Simulation summary

At the r2SCAN level, rhombohedral AgBiS$_2$ (R$\bar{3}$m, No. 166) shows a volume of the unit cell (hexagonal axes) of 267.0 Å³ and a number of atoms in the cell of 12.

According to r2SCAN, orthorhombic NiPtAl (Pnma, No. 62) has a volume of the unit cell (Z = 4) of 156.6 Å³.

According to r²SCAN+U, monoclinic NaZr$_2$VF$_{11}$ (C2/m, No. 12) has a volume of the unit cell (30 atoms) of 435.0 Å³ and a volume per atom of 14.50 Å³.

According to r2SCAN, tetragonal Zr$_2$PdSb$_3$ (P$\bar{4}$m2, No. 115) has a volume of the unit cell of 135.3 Å³ and a number of formula units Z of 1.

At the BLYP level, hexagonal AgCu (P6$_3$/mmc, No. 194) shows a volume of the unit cell (Z = 2) of 74.02 Å³.

According to r²SCAN+D3(BJ), cubic LiZnP (F$\bar{4}$3m, No. 216) has a volume of the unit cell of 181.4 Å³ and a number of formula units Z of 4.

According to r2SCAN, monoclinic Ta$_4$NbCr$_3$C$_4$ (Pm, No. 6) has a volume of the unit cell (12 atoms) of 148.3 Å³.

At the PET-OMat-S+D3(BJ) (machine-learned potential) level, delafossite CuAlO$_2$ (R$\bar{3}$m, No. 166) shows a volume of the unit cell (hexagonal axes) of 119.3 Å³ and a number of formula units Z of 3.

At the r2SCAN level, orthorhombic Hf$_2$Ag$_3$B$_3$ (Imm2, No. 44) shows a volume of the unit cell (16 atoms) of 218.6 Å³.

At the PBEsol level, triclinic K$_2$Sn$_2$Se$_5$S (P1, No. 1) shows a volume of the unit cell of 304.4 Å³ and a number of formula units Z of 1.

At the r²SCAN+U level, LaAcCr2O8 (I-4m2) shows a volume of the unit cell (Z = 2) of 373.2 Å³.

At the r²SCAN+D4 level, hexagonal SiC (P$\bar{6}$m2, No. 187) shows a volume of the unit cell (2 atoms) of 17.79 Å³ and a volume per atom of 8.893 Å³.

At the PBEsol level, trigonal CoNiCu (P3m1, No. 156) shows a volume of the unit cell (3 atoms) of 32.03 Å³.

At the MACE-MPA-0 (machine-learned potential) level, Hf2ZrC3 (I4/mmm) shows a volume of the unit cell of 153.5 Å³ and a number of atoms in the cell of 12.

According to PBEsol, monoclinic MgSb$_2$ (P2$_1$/m, No. 11) has a volume of the unit cell of 155.7 Å³ and a number of formula units Z of 2.

According to r²SCAN+rVV10, monoclinic PtMoSe$_4$ (C2/m, No. 12) has a volume of the unit cell (Z = 2) of 256.8 Å³.

At the PBEsol level, Sc6Sn2N (Fm-3m) shows a volume of the unit cell (36 atoms) of 701.6 Å³.

According to r2SCAN, tetragonal Ti$_4$Ag$_3$ (I4/mmm, No. 139) has a volume of the unit cell of 239.9 Å³, a number of atoms in the cell of 14 and a volume per atom of 17.14 Å³.

According to PBEsol, monoclinic HfSiO$_4$ (P2, No. 3) has a volume of the unit cell of 333.9 Å³ and a number of formula units Z of 3.

At the optB88-vdW level, monoclinic CsBiGeS$_4$ (P2$_1$/c, No. 14) shows a volume of the unit cell of 803.6 Å³ and a number of atoms in the cell of 28.

According to SCAN+rVV10, cubic CdPo (F$\bar{4}$3m, No. 216) has a volume of the unit cell (Z = 4) of 293.6 Å³.

According to r2SCAN, monoclinic Mg$_4$HgZnO$_6$ (C2/m, No. 12) has a volume of the unit cell (Z = 2) of 246.6 Å³.

At the PET-OMat-S (machine-learned potential) level, LaCuGe3 (I4mm) shows a volume of the unit cell (Z = 2) of 200.2 Å³.

At the HSE06 level, monoclinic MgCo$_{16}$Ge$_7$O$_{32}$ (Cm, No. 8) shows a volume of the unit cell of 1158 Å³ and a number of formula units Z of 2.